DFT results

Mg8Ir2Bi [Cm] / DFT-r2SCAN / energy above hull (E_hull) 106 meV atom⁻¹ / cohesive energy (E_coh) 2.97 eV/atom / N(E_F) 0.32 per eV per atom / unenhanced Sommerfeld coefficient γ 8.2 mJ/(mol K²) / D_calc 6.01 g/cm^3 / E_form (SOC) -0.210 eV/atom
Ra2MgPaO6 [Fm-3m] / DFT-r2SCAN / energy above hull (E_hull) 35 meV atom⁻¹ / cohesive energy (E_coh) 5.91 eV/atom / N(E_F) 0.70 per eV per atom / unenhanced Sommerfeld coefficient γ 16.6 mJ/(mol K²) / D_calc 8.50 g/cm^3 / E_form (SOC) -3.138 eV/atom
MgHfIrGa [F-43m] / DFT-r2SCAN / energy above hull (E_hull) 108 meV atom⁻¹ / cohesive energy (E_coh) 5.10 eV/atom / N(E_F) 0.42 per eV per atom / unenhanced Sommerfeld coefficient γ 3.96 mJ/(mol K²) / D_calc 11.56 g/cm^3 / E_form (SOC) -0.584 eV/atom
Sc4InSbN2 [P-6m2] / DFT-r2SCAN / energy above hull (E_hull) 138 meV atom⁻¹ / cohesive energy (E_coh) 5.20 eV/atom / N(E_F) 0.48 per eV per atom / unenhanced Sommerfeld coefficient γ 9.04 mJ/(mol K²) / D_calc 5.42 g/cm^3 / E_form (SOC) -1.375 eV/atom
BaRh12B6 [R-3m] / DFT-r2SCAN / energy above hull (E_hull) 0.0 meV atom⁻¹ / cohesive energy (E_coh) 5.88 eV/atom / N(E_F) 0.78 per eV per atom / unenhanced Sommerfeld coefficient γ 35.1 mJ/(mol K²) / D_calc 9.80 g/cm^3
SrRh6GeSb3 [P-6m2] / DFT-r2SCAN / energy above hull (E_hull) 1 meV atom⁻¹ / cohesive energy (E_coh) 4.80 eV/atom / N(E_F) 0.44 per eV per atom / unenhanced Sommerfeld coefficient γ 11.3 mJ/(mol K²) / D_calc 9.76 g/cm^3 / E_form (SOC) -0.615 eV/atom
BaFeC [P4/nmm] / r2SCAN+rVV10 / energy above hull (E_hull) 177 meV atom⁻¹ / cohesive energy (E_coh) 4.86 eV/atom / N(E_F) 0.62 per eV per atom / unenhanced Sommerfeld coefficient γ 4.41 mJ/(mol K²) / D_calc 5.58 g/cm^3
La4AlSi3 [Pmm2] / DFT-r2SCAN / energy above hull (E_hull) 17 meV atom⁻¹ / cohesive energy (E_coh) 4.90 eV/atom / N(E_F) 0.55 per eV per atom / unenhanced Sommerfeld coefficient γ 10.40 mJ/(mol K²) / D_calc 5.15 g/cm^3
Ta3WS8 [Imm2] / r2SCAN+rVV10 / energy above hull (E_hull) 7 meV atom⁻¹ / N(E_F) 0.21 per eV per atom / unenhanced Sommerfeld coefficient γ 6.0 mJ/(mol K²) / D_calc 7.13 g/cm^3 / E_form (SOC) -1.121 eV/atom
Zr2NiSi [Amm2] / DFT-r2SCAN / energy above hull (E_hull) 57 meV atom⁻¹ / cohesive energy (E_coh) 5.89 eV/atom / N(E_F) 1.00 per eV per atom / unenhanced Sommerfeld coefficient γ 9.40 mJ/(mol K²) / D_calc 6.40 g/cm^3
LuZn12 [I4/mmm] / DFT-r2SCAN / energy above hull (E_hull) 2 meV atom⁻¹ / cohesive energy (E_coh) 1.87 eV/atom / N(E_F) 0.18 per eV per atom / unenhanced Sommerfeld coefficient γ 5.5 mJ/(mol K²) / D_calc 8.24 g/cm^3
CuMnS2 [R3m] / DFT-r2SCAN / energy above hull (E_hull) 30 meV atom⁻¹ / cohesive energy (E_coh) 3.94 eV/atom / N(E_F) 0.54 per eV per atom / unenhanced Sommerfeld coefficient γ 5.12 mJ/(mol K²) / D_calc 4.01 g/cm^3
Ba3Cu2RuO9 [C2/m] / r2SCAN+U / energy above hull (E_hull) 77 meV atom⁻¹ / N(E_F) 0.38 per eV per atom / unenhanced Sommerfeld coefficient γ 13.5 mJ/(mol K²) / D_calc 6.64 g/cm^3
Sr2Pd2Ge [Fdd2] / DFT-r2SCAN / energy above hull (E_hull) 0.0 meV atom⁻¹ / cohesive energy (E_coh) 3.89 eV/atom / N(E_F) 0.10 per eV per atom / unenhanced Sommerfeld coefficient γ 1.20 mJ/(mol K²) / D_calc 6.40 g/cm^3
ScHfSnC [P63mc] / DFT-r2SCAN / energy above hull (E_hull) 46 meV atom⁻¹ / cohesive energy (E_coh) 6.16 eV/atom / N(E_F) 0.24 per eV per atom / unenhanced Sommerfeld coefficient γ 2.28 mJ/(mol K²) / D_calc 8.30 g/cm^3 / E_form (SOC) -0.845 eV/atom
CrPd3 [I4/mmm] / DFT-r2SCAN / energy above hull (E_hull) 15 meV atom⁻¹ / cohesive energy (E_coh) 4.09 eV/atom / N(E_F) 1.02 per eV per atom / unenhanced Sommerfeld coefficient γ 9.64 mJ/(mol K²) / D_calc 10.45 g/cm^3
Mg2ZnIn3 [Cm] / DFT-r2SCAN / energy above hull (E_hull) 84 meV atom⁻¹ / cohesive energy (E_coh) 2.05 eV/atom / N(E_F) 0.34 per eV per atom / unenhanced Sommerfeld coefficient γ 4.86 mJ/(mol K²) / D_calc 5.69 g/cm^3
RhIr2Sn4 [C2/m] / DFT-r2SCAN / energy above hull (E_hull) 59 meV atom⁻¹ / cohesive energy (E_coh) 4.96 eV/atom / N(E_F) 0.38 per eV per atom / unenhanced Sommerfeld coefficient γ 6.30 mJ/(mol K²) / D_calc 10.77 g/cm^3 / E_form (SOC) -0.267 eV/atom
Sc6As3P2Se [C2/m] / DFT-r2SCAN / energy above hull (E_hull) 8 meV atom⁻¹ / cohesive energy (E_coh) 5.21 eV/atom / N(E_F) 0.18 per eV per atom / unenhanced Sommerfeld coefficient γ 5.0 mJ/(mol K²) / D_calc 4.42 g/cm^3
Mg3Sc4S8 [C2/m] / DFT-r2SCAN / energy above hull (E_hull) 50 meV atom⁻¹ / cohesive energy (E_coh) 4.94 eV/atom / N(E_F) 0.28 per eV per atom / unenhanced Sommerfeld coefficient γ 10.1 mJ/(mol K²) / D_calc 3.00 g/cm^3
Ba2Pd3Cu [R-3m] / DFT-r2SCAN / energy above hull (E_hull) 52 meV atom⁻¹ / cohesive energy (E_coh) 3.85 eV/atom / N(E_F) 0.50 per eV per atom / unenhanced Sommerfeld coefficient γ 7.08 mJ/(mol K²) / D_calc 8.59 g/cm^3
Hf3Zr2In [Cmmm] / DFT-r2SCAN / energy above hull (E_hull) 59 meV atom⁻¹ / cohesive energy (E_coh) 5.59 eV/atom / N(E_F) 1.05 per eV per atom / unenhanced Sommerfeld coefficient γ 14.94 mJ/(mol K²) / D_calc 10.34 g/cm^3 / E_form (SOC) -0.117 eV/atom
FeCu2Zn [P4mm] / DFT-r2SCAN / energy above hull (E_hull) 80 meV atom⁻¹ / cohesive energy (E_coh) 3.47 eV/atom / N(E_F) 0.37 per eV per atom / unenhanced Sommerfeld coefficient γ 3.48 mJ/(mol K²) / D_calc 8.56 g/cm^3
Th2Fe2Sn2C [C2/m] / DFT-r2SCAN / energy above hull (E_hull) 49 meV atom⁻¹ / cohesive energy (E_coh) 5.41 eV/atom / N(E_F) 0.32 per eV per atom / unenhanced Sommerfeld coefficient γ 5.32 mJ/(mol K²) / D_calc 9.42 g/cm^3 / E_form (SOC) -0.362 eV/atom
Sr2Pt2In3Sn [Cm] / DFT-r2SCAN / energy above hull (E_hull) 1 meV atom⁻¹ / cohesive energy (E_coh) 3.98 eV/atom / N(E_F) 0.39 per eV per atom / unenhanced Sommerfeld coefficient γ 7.28 mJ/(mol K²) / D_calc 8.66 g/cm^3 / E_form (SOC) -0.787 eV/atom
Ba2PdIn2 [C2/m] / DFT-r2SCAN / energy above hull (E_hull) 41 meV atom⁻¹ / cohesive energy (E_coh) 3.20 eV/atom / N(E_F) 0.74 per eV per atom / unenhanced Sommerfeld coefficient γ 8.65 mJ/(mol K²) / D_calc 6.10 g/cm^3
Ti2Ni2Cu [P4/mbm] / DFT-r2SCAN / energy above hull (E_hull) 61 meV atom⁻¹ / cohesive energy (E_coh) 4.80 eV/atom / N(E_F) 0.80 per eV per atom / unenhanced Sommerfeld coefficient γ 9.50 mJ/(mol K²) / D_calc 6.93 g/cm^3
MnCo3C [Pm-3m] / DFT-r2SCAN / energy above hull (E_hull) 116 meV atom⁻¹ / cohesive energy (E_coh) 4.98 eV/atom / N(E_F) 0.46 per eV per atom / unenhanced Sommerfeld coefficient γ 5.40 mJ/(mol K²) / D_calc 7.68 g/cm^3
Mn3SeI7 [P3m1] / r2SCAN+U+rVV10 / energy above hull (E_hull) 158 meV atom⁻¹ / N(E_F) 0.63 per eV per atom / unenhanced Sommerfeld coefficient γ 16.3 mJ/(mol K²) / D_calc 5.33 g/cm^3 / E_form (SOC) -0.538 eV/atom
ZrNbMn [Imma] / DFT-r2SCAN / energy above hull (E_hull) 44 meV atom⁻¹ / cohesive energy (E_coh) 5.16 eV/atom / N(E_F) 0.62 per eV per atom / unenhanced Sommerfeld coefficient γ 4.41 mJ/(mol K²) / D_calc 7.23 g/cm^3
Sc4Cu2AuZn [R-3m] / DFT-r2SCAN / energy above hull (E_hull) 9 meV atom⁻¹ / cohesive energy (E_coh) 4.05 eV/atom / N(E_F) 0.70 per eV per atom / unenhanced Sommerfeld coefficient γ 13.12 mJ/(mol K²) / D_calc 6.57 g/cm^3 / E_form (SOC) -0.466 eV/atom
Y3Ni2Ir7 [R-3m] / DFT-r2SCAN / energy above hull (E_hull) 0.0 meV atom⁻¹ / cohesive energy (E_coh) 6.64 eV/atom / N(E_F) 0.84 per eV per atom / unenhanced Sommerfeld coefficient γ 23.9 mJ/(mol K²) / D_calc 14.3 g/cm^3 / E_form (SOC) -0.685 eV/atom